Calculated properties

tetragonal LiGe (space group I4_1/a), holes by HSE06 + SOC => Seebeck coefficient S at T = 600 K and doping concentration 1e+18 cm⁻³ -6 μV K⁻¹, Seebeck coefficient S at T = 600 K and doping concentration 1e+19 cm⁻³ -3 μV K⁻¹, Seebeck coefficient S at T = 600 K and doping concentration 1e+20 cm⁻³ 23 μV K⁻¹, Seebeck coefficient S at T = 600 K and doping concentration 1e+21 cm⁻³ 48 μV K⁻¹
rhombohedral Rb3Sc(OH)6 (space group R-3c), holes by r2SCAN + SOC (remark: The holes are so heavy that they may hop rather than move in bands, which the calculation assumes) => Seebeck coefficient S at T = 600 K and doping concentration 1e+18 cm⁻³ 848 μV K⁻¹, Seebeck coefficient S at T = 600 K and doping concentration 1e+19 cm⁻³ 650 μV K⁻¹, Seebeck coefficient S at T = 600 K and doping concentration 1e+20 cm⁻³ 452 μV K⁻¹, Seebeck coefficient S at T = 600 K and doping concentration 1e+21 cm⁻³ 253 μV K⁻¹
rhombohedral ScInSe2 (space group R3m), electrons by r2SCAN + SOC (remark: The undoped crystal's own electrons and holes change the coefficient by 10 μV/K or more up to 10¹⁹ per cm³ at 300 K, up to 10²⁰ at 600 K and up to 10²⁰ at 900 K, and the second set's often at heavier doping and lower temperature too. Those values hang on the gap, and on giving electrons and holes the same relaxation time. r2SCAN usually makes a gap too narrow. HSE06 gives these bands a gap of 0.36 eV) => Seebeck coefficient S at T = 600 K and doping concentration 1e+18 cm⁻³ -15 μV K⁻¹, Seebeck coefficient S at T = 600 K and doping concentration 1e+19 cm⁻³ -70 μV K⁻¹, Seebeck coefficient S at T = 600 K and doping concentration 1e+20 cm⁻³ -196 μV K⁻¹, Seebeck coefficient S at T = 600 K and doping concentration 1e+21 cm⁻³ -85 μV K⁻¹
Hg5Te4Se (space group R3m), holes by HSE06 + SOC => Seebeck coefficient S at T = 600 K and doping concentration 1e+18 cm⁻³ -36 μV K⁻¹, Seebeck coefficient S at T = 600 K and doping concentration 1e+19 cm⁻³ 44 μV K⁻¹, Seebeck coefficient S at T = 600 K and doping concentration 1e+20 cm⁻³ 120 μV K⁻¹
hexagonal ErAgSi (space group P-62m), holes by HSE06 => Seebeck coefficient S at T = 600 K and doping concentration 1e+18 cm⁻³ -19 μV K⁻¹, Seebeck coefficient S at T = 600 K and doping concentration 1e+19 cm⁻³ -19 μV K⁻¹, Seebeck coefficient S at T = 600 K and doping concentration 1e+20 cm⁻³ -13 μV K⁻¹, Seebeck coefficient S at T = 600 K and doping concentration 1e+21 cm⁻³ 49 μV K⁻¹
BaSr2O3 (space group P-3m1), electrons by r2SCAN + SOC => Seebeck coefficient S at T = 600 K and doping concentration 1e+18 cm⁻³ -616 μV K⁻¹, Seebeck coefficient S at T = 600 K and doping concentration 1e+19 cm⁻³ -418 μV K⁻¹, Seebeck coefficient S at T = 600 K and doping concentration 1e+20 cm⁻³ -226 μV K⁻¹, Seebeck coefficient S at T = 600 K and doping concentration 1e+21 cm⁻³ -74 μV K⁻¹
monoclinic vanadia (space group C2/m), electrons by r2SCAN + SOC => Seebeck coefficient S at T = 600 K and doping concentration 1e+18 cm⁻³ -726 μV K⁻¹, Seebeck coefficient S at T = 600 K and doping concentration 1e+19 cm⁻³ -527 μV K⁻¹, Seebeck coefficient S at T = 600 K and doping concentration 1e+20 cm⁻³ -331 μV K⁻¹, Seebeck coefficient S at T = 600 K and doping concentration 1e+21 cm⁻³ -148 μV K⁻¹
Sr2SnO4 (space group P42/ncm), electrons by HSE06 + SOC => Seebeck coefficient S at T = 600 K and doping concentration 1e+18 cm⁻³ -462 μV K⁻¹, Seebeck coefficient S at T = 600 K and doping concentration 1e+19 cm⁻³ -268 μV K⁻¹, Seebeck coefficient S at T = 600 K and doping concentration 1e+20 cm⁻³ -103 μV K⁻¹
C4H8Li2O8 (space group P-1), holes by r2SCAN + SOC => Seebeck coefficient S at T = 600 K and doping concentration 1e+18 cm⁻³ 770 μV K⁻¹, Seebeck coefficient S at T = 600 K and doping concentration 1e+19 cm⁻³ 572 μV K⁻¹, Seebeck coefficient S at T = 600 K and doping concentration 1e+20 cm⁻³ 373 μV K⁻¹, Seebeck coefficient S at T = 600 K and doping concentration 1e+21 cm⁻³ 166 μV K⁻¹
orthorhombic SrBiO2I (space group Cmcm), holes by r2SCAN + SOC => Seebeck coefficient S at T = 600 K and doping concentration 1e+18 cm⁻³ 747 μV K⁻¹, Seebeck coefficient S at T = 600 K and doping concentration 1e+19 cm⁻³ 549 μV K⁻¹, Seebeck coefficient S at T = 600 K and doping concentration 1e+20 cm⁻³ 352 μV K⁻¹, Seebeck coefficient S at T = 600 K and doping concentration 1e+21 cm⁻³ 167 μV K⁻¹
LiBaP (space group P63/mmc), electrons by HSE06 + SOC => Seebeck coefficient S at T = 600 K and doping concentration 1e+18 cm⁻³ -626 μV K⁻¹, Seebeck coefficient S at T = 600 K and doping concentration 1e+19 cm⁻³ -429 μV K⁻¹, Seebeck coefficient S at T = 600 K and doping concentration 1e+20 cm⁻³ -238 μV K⁻¹, Seebeck coefficient S at T = 600 K and doping concentration 1e+21 cm⁻³ -89 μV K⁻¹
monoclinic CuCdAlS3 (space group Cm), electrons by r2SCAN + SOC => Seebeck coefficient S at T = 600 K and doping concentration 1e+18 cm⁻³ -388 μV K⁻¹, Seebeck coefficient S at T = 600 K and doping concentration 1e+19 cm⁻³ -200 μV K⁻¹, Seebeck coefficient S at T = 600 K and doping concentration 1e+20 cm⁻³ -67 μV K⁻¹